monoclinic Bi₂Ti₃Hf in C2/m, No. 12 was studied in r²SCAN, where its largest local spin moment inside an integration sphere equals 1.01 Bohr magnetons. Within r²SCAN+U, monoclinic Cu₂O₅Se in C2/m, No. 12 is found to have a largest local spin moment inside an integration sphere of 0.70 Bohr magnetons and an energy difference E_non-AM − E_AM between the most stable non-altermagnetic and altermagnetic orders of -3.8 meV per magnetic atom. trigonal NiCaLiF₆ in P3̄1c, No. 163 was studied in r²SCAN+U, where its largest local spin moment inside an integration sphere equals 2.24 Bohr magnetons. antiperovskite Co₃MgC in Pm3̄m, No. 221 was studied in r²SCAN, where its largest local spin moment inside an integration sphere equals 1.23 Bohr magnetons. Within r²SCAN, tetragonal Bi₃Pd₁₂Mn in P4/mmm, No. 123 is found to have a largest local spin moment inside an integration sphere of 4.28 Bohr magnetons. Within r²SCAN, orthorhombic ZnCo₃Y₃ in Cmcm, No. 63 is found to have a largest local spin moment inside an integration sphere of 1.42 Bohr magnetons. Within r²SCAN, tetragonal Pd₃MnLa₂P₄ in P4̄m2, No. 115 is found to have a largest local spin moment inside an integration sphere of 3.75 Bohr magnetons. tetragonal Rh₄VTi₅ in P4/mmm, No. 123 was studied in r²SCAN, where its largest local spin moment inside an integration sphere equals 1.32 Bohr magnetons. Within r²SCAN, tetragonal Fe₂LaB₂ in I4/mmm, No. 139 is found to have a largest local spin moment inside an integration sphere of 1.45 Bohr magnetons. Within r²SCAN+rVV10, Tl2MnTe2 in Ibam is found to have a largest local spin moment inside an integration sphere of 4.24 Bohr magnetons. Within r²SCAN+U, tetragonal Ta₂CeRbO₇ in P4/mmm, No. 123 is found to have a largest local spin moment inside an integration sphere of 0.96 Bohr magnetons. Within r²SCAN+U, monoclinic MnCaB₂O₅ in P2₁/c, No. 14 is found to have a largest local spin moment inside an integration sphere of 4.25 Bohr magnetons, a mean spin-splitting energy over the uppermost 1 eV of the occupied bands of 0.005 eV, a splitting between spin-up and spin-down bands averaged over the bottom 1 eV of empty states of 0.007 eV and an energy difference E_non-AM − E_AM between the most stable non-altermagnetic and altermagnetic orders of 0.2 meV per magnetic atom.